Calculated properties

* As₂Mg₄O (I4/mmm): WC me* 0.27 mₑ
* a-Si₀.₅₇B₀.₃₁Al₀.₁₂OxNy (N/(N+O) = 0.57): r2SCAN+rVV10 (remark: a learned potential made the glass) harmonic specific heat at 500 K 1.03 kJ/(kg K), harmonic specific heat at 600 K 1.12 kJ/(kg K)
* InLaPt (P-62m): r2SCAN meta-GGA transition temperature Tc calculated with μ* set to 0.10 2.3 K, transition temperature Tc calculated with μ* set to 0.16 0.94 K
* AsLu₂O₈P (I-4m2): DFT-LDA maximum zone-centre vibrational frequency of the computational cell 1053 cm⁻¹, mixing energy relative to LuPO₄ and LuAsO₄ in the I41/amd structure 6.889 meV/atom
* CsLi₂RbTe₂ (P4mm): optPBE-vdW mean atomic volume 34 Å^3/atom
* C₃PbSi₃Sn (Pm): DFT (PBEsol) formation energy per atom 0.6 eV per atom
* YGa3 (P63/mmc): r2SCAN meta-GGA first-step magnesium uptake by weight of starting material 1.6 %
* CsBiO3 (P63/mmc): r2SCAN meta-GGA formation energy per atom -1.1 eV per atom
* Dy₂O₃ (Ia-3): r2SCAN meta-GGA average on-site force constant of Dy 256 N/m, average on-site force constant of O 170 N/m
* GeNiRh₃ (Cmcm): r2SCAN meta-GGA DOS(EF) 0.61 per eV per atom
* CuHfInPt (P4/nmm): DFT (PBEsol) DOS within ~0.4 eV of EF 0.321 states/eV per atom, total energy with respect to the F-43m-ordered phase 60.89 meV/atom
* Nb₃SnTa₄ (P4/mmm): r2SCAN meta-GGA absorption cross section per particle volume (C_abs/V) for a small sphere immersed in water, 400 to 700 nm 12 μm²/μm³, absorption cross section per particle volume (C_abs/V) for a small sphere immersed in water, 700 to 1350 nm 3.8 μm²/μm³
* AgF₆KLi (C2): r2SCAN meta-GGA average on-site plus induced spin moment μs per Ag 1 Bohr magnetons
* Al₂O₁₄P₄Sr (P-1), for T = 300 K: r2SCAN meta-GGA cubic force at classical thermal amplitudes (% of harmonic) 12, percentage contribution of four-phonon processes to the scattering of heat-carrying phonons 8, percentage contribution of tunneling to thermal conductivity 10
* Cu₂MgSSe₃Si (Cm), S vacancy defect: r2SCAN with HSE06 band edges ZPL energy for electron capture by the +2 charge state 1.27 eV, relaxation energy E_rel (electron capture, initial charge +2) 0.23 eV, ⟨ħω⟩ (e⁻ capture, initial q = +2) 31 meV, lower bound on the Huang–Rhys factor S for electron capture in charge state +2 7.2, classical ΔEb for nonradiative electron capture at charge +2 1.21 eV, Eem (radiative e⁻ capture, initial charge +2) 1.04 eV
* (101) Bi₂Ca surface (Cmcm): r2SCAN+rVV10 workfunction 3.7 eV
* Pnma LaAsTe(101)/Fm-3m MgO(100): r2SCAN+rVV10 with HSE06 band edges barrier height for holes going from LaAsTe to MgO 3.12 eV, barrier height for electrons going from MgO to LaAsTe -3.12 eV
* (11-1) AsCd₂P₃Si₂ surface (C2), top layer P, then Cd, from the bulk band edges: HSE06 hybrid DFT surface EA 3.7 eV
* FeGaO₆Sb (C2/c): r2SCAN+U and HSE06 static εr 29
* B₂Co₃Sc (P6/mmm), uniaxial strain ∥ [11-20]: +3%, transverse dimensions constant: MACE-MPA-0 (machine-learned potential) softest optical mode frequency at q = 0 (negative if unstable) 144.4 cm⁻¹
* Ti3Sn2O8 (R32): derived from HSE06, and from the study of doping limits (r2SCAN+rVV10, against HSE06's band edges) energy difference between the n-type and p-type doping limits 0.99 eV
* CoCN2 (R-3m): WC (remark: doubtful: it includes the strain energy of another functional's geometry) formation energy per atom 0.2 eV per atom
* AcBiK₂Te₄ (P2/m): r2SCAN+rVV10 shifted to the HSE06 gap refractive index at 589 nm nearly normal to the ab plane 2.98, refractive index for 589 nm light polarised at an angle of 4° to the a-axis 3.31, index of refraction for b-polarized light (589 nm) 3.60
* GaSb, Br interstitial migration, charge state -1: HSE06 hybrid DFT (remark: In r2SCAN, at the highest saddle, a mostly filled level lies 0.26 eV above the host's conduction edge, so with that method's gap the defect may not hold this charge there; not checked against measurements) energy barrier for migration in three dimensions 0.83 eV